{"formula": "ZrFe4Au", "sg": "F-43m", "xc": "r2SCAN+rVV10", "total magnetic moment per formula unit [μB]": 9.19}
{"formula": "Ir8Rh8Sc6Ge7", "sg": "Fm-3m", "xc": "r2SCAN", "net magnetic moment [μB/formula unit]": 0.00}
{"formula": "KSbO2", "sg": "C2/c", "xc": "r2SCAN+rVV10", "net moment per formula unit [μB]": 0.00}
{"formula": "CoFe2Cu3", "sg": "Pm", "xc": "r2SCAN", "remark": "another spin order may be lower", "magnetic moment [μB per formula unit]": 7.27}